Computed values

SrIn5Al in P4/mmm; DFT (r2SCAN); C$_{abs}$/V of a small sphere in water (400–700 nm) 13 μm²/μm³; C$_{abs}$/V of a small sphere in water (700–1350 nm) 2.4 μm²/μm³
La3Pd in Pnma; DFT (r2SCAN); C$_{abs}$/V of a small sphere in water (400–700 nm) 22 μm²/μm³; C$_{abs}$/V of a small sphere in water (700–1350 nm) 3.8 μm²/μm³
MoNi12Ge3 in P4/mmm; DFT (r2SCAN); C$_{abs}$/V of a small sphere in water (400–700 nm) 13 μm²/μm³; C$_{abs}$/V of a small sphere in water (700–1350 nm) 2.5 μm²/μm³
La2Ir4AsP3 in P-4m2; DFT (r2SCAN); C$_{abs}$/V of a small sphere in water (400–700 nm) 13 μm²/μm³; C$_{abs}$/V of a small sphere in water (700–1350 nm) 6.1 μm²/μm³
LaRhGa4Ge2 in P4/mmm; DFT (r2SCAN); C$_{abs}$/V of a small sphere in water (400–700 nm) 13 μm²/μm³; C$_{abs}$/V of a small sphere in water (700–1350 nm) 4.2 μm²/μm³
La$_4$GaSnO in Cmcm, No. 63; DFT (r2SCAN); C$_{abs}$/V of a small sphere in water (400–700 nm) 20 μm²/μm³; C$_{abs}$/V of a small sphere in water (700–1350 nm) 6.4 μm²/μm³
SrYRu$_2$Si$_2$ in P4mm, No. 99; DFT (r2SCAN); C$_{abs}$/V of a small sphere in water (400–700 nm) 18 μm²/μm³; C$_{abs}$/V of a small sphere in water (700–1350 nm) 8.2 μm²/μm³
LaRuPdSi$_2$ in I$\bar{4}$m2, No. 119; DFT (r2SCAN); C$_{abs}$/V of a small sphere in water (400–700 nm) 18 μm²/μm³; C$_{abs}$/V of a small sphere in water (700–1350 nm) 6.6 μm²/μm³
Cu$_4$Au$_2$Al in I4/mmm, No. 139; DFT (r2SCAN); C$_{abs}$/V of a small sphere in water (400–700 nm) 25 μm²/μm³; C$_{abs}$/V of a small sphere in water (700–1350 nm) 2.8 μm²/μm³
TiWIr$_6$ in P4/mmm, No. 123; DFT (r2SCAN); C$_{abs}$/V of a small sphere in water (400–700 nm) 5.8 μm²/μm³; C$_{abs}$/V of a small sphere in water (700–1350 nm) 2.5 μm²/μm³
Ca$_2$IrAgN in P4/mmm, No. 123; DFT (r2SCAN); C$_{abs}$/V of a small sphere in water (400–700 nm) 23 μm²/μm³; C$_{abs}$/V of a small sphere in water (700–1350 nm) 7.0 μm²/μm³
ZnSn$_3$Sb$_4$ in R3m, No. 160; r2SCAN+rVV10; C$_{abs}$/V of a small sphere in water (400–700 nm) 8.1 μm²/μm³; C$_{abs}$/V of a small sphere in water (700–1350 nm) 3.4 μm²/μm³
NbFe$_4$B$_2$ in Cmmm, No. 65; DFT (r2SCAN); C$_{abs}$/V of a small sphere in water (400–700 nm) 14 μm²/μm³; C$_{abs}$/V of a small sphere in water (700–1350 nm) 4.2 μm²/μm³
Ba$_2$Zn$_2$Sn in Cmmm, No. 65; DFT (r2SCAN); C$_{abs}$/V of a small sphere in water (400–700 nm) 23 μm²/μm³; C$_{abs}$/V of a small sphere in water (700–1350 nm) 8.7 μm²/μm³
LaPd$_6$Au$_6$ in Immm, No. 71; DFT (r2SCAN); C$_{abs}$/V of a small sphere in water (400–700 nm) 19 μm²/μm³; C$_{abs}$/V of a small sphere in water (700–1350 nm) 5.9 μm²/μm³
Ba$_3$Ag$_4$Ga$_4$ in Immm, No. 71; DFT (r2SCAN); C$_{abs}$/V of a small sphere in water (400–700 nm) 40 μm²/μm³; C$_{abs}$/V of a small sphere in water (700–1350 nm) 4.8 μm²/μm³
Y$_5$Ga$_2$Si$_2$ in Cmce, No. 64; DFT (r2SCAN); C$_{abs}$/V of a small sphere in water (400–700 nm) 19 μm²/μm³; C$_{abs}$/V of a small sphere in water (700–1350 nm) 7.3 μm²/μm³
CaMg$_4$Zn$_2$ in R$\bar{3}$m, No. 166; DFT (r2SCAN); C$_{abs}$/V of a small sphere in water (400–700 nm) 15 μm²/μm³; C$_{abs}$/V of a small sphere in water (700–1350 nm) 3.5 μm²/μm³
Rh$_3$Ga in Pmmn, No. 59; DFT (r2SCAN); C$_{abs}$/V of a small sphere in water (400–700 nm) 11 μm²/μm³; C$_{abs}$/V of a small sphere in water (700–1350 nm) 2.8 μm²/μm³
Y$_4$Bi$_2$SbAs in P2/m, No. 10; r2SCAN+rVV10; C$_{abs}$/V of a small sphere in water (400–700 nm) 11 μm²/μm³; C$_{abs}$/V of a small sphere in water (700–1350 nm) 4.8 μm²/μm³
CaPd8Ga4 in I4/mmm; DFT (r2SCAN); C$_{abs}$/V of a small sphere in water (400–700 nm) 19 μm²/μm³; C$_{abs}$/V of a small sphere in water (700–1350 nm) 5.2 μm²/μm³
Au$_5$Zn$_6$Ga in Cmmm, No. 65; DFT (r2SCAN); C$_{abs}$/V of a small sphere in water (400–700 nm) 10 μm²/μm³; C$_{abs}$/V of a small sphere in water (700–1350 nm) 2.1 μm²/μm³
Sr$_3$GaTi$_2$O$_9$ in P$\bar{3}$m1, No. 164; DFT (r2SCAN); C$_{abs}$/V of a small sphere in water (400–700 nm) 0.37 μm²/μm³; C$_{abs}$/V of a small sphere in water (700–1350 nm) 2.4 μm²/μm³
Hf3Ni4Si2 in P-62m; DFT (r2SCAN); C$_{abs}$/V of a small sphere in water (400–700 nm) 14 μm²/μm³; C$_{abs}$/V of a small sphere in water (700–1350 nm) 4.8 μm²/μm³
Au5In3 in Cmmm; DFT (r2SCAN); C$_{abs}$/V of a small sphere in water (400–700 nm) 12 μm²/μm³; C$_{abs}$/V of a small sphere in water (700–1350 nm) 2.0 μm²/μm³
LaMgIn in P-62m; DFT (r2SCAN); C$_{abs}$/V of a small sphere in water (400–700 nm) 18 μm²/μm³; C$_{abs}$/V of a small sphere in water (700–1350 nm) 3.4 μm²/μm³
YB2C in Pbam; DFT (r2SCAN); C$_{abs}$/V of a small sphere in water (400–700 nm) 23 μm²/μm³; C$_{abs}$/V of a small sphere in water (700–1350 nm) 10 μm²/μm³
ScVRu$_2$ in Fm$\bar{3}$m, No. 225; DFT (r2SCAN); C$_{abs}$/V of a small sphere in water (400–700 nm) 7.9 μm²/μm³; C$_{abs}$/V of a small sphere in water (700–1350 nm) 2.5 μm²/μm³
Ca4BiSbN in I4mm; r2SCAN+rVV10; C$_{abs}$/V of a small sphere in water (400–700 nm) 1.9 μm²/μm³; C$_{abs}$/V of a small sphere in water (700–1350 nm) 18 μm²/μm³
SrScAl$_4$ in F$\bar{4}$3m, No. 216; DFT (r2SCAN); C$_{abs}$/V of a small sphere in water (400–700 nm) 12 μm²/μm³; C$_{abs}$/V of a small sphere in water (700–1350 nm) 5.6 μm²/μm³
YSc$_2$Rh$_4$Zn in R$\bar{3}$m, No. 166; DFT (r2SCAN); C$_{abs}$/V of a small sphere in water (400–700 nm) 19 μm²/μm³; C$_{abs}$/V of a small sphere in water (700–1350 nm) 5.3 μm²/μm³
LaAuBi in R$\bar{3}$m, No. 166; r2SCAN+rVV10; C$_{abs}$/V of a small sphere in water (400–700 nm) 15 μm²/μm³; C$_{abs}$/V of a small sphere in water (700–1350 nm) 8.2 μm²/μm³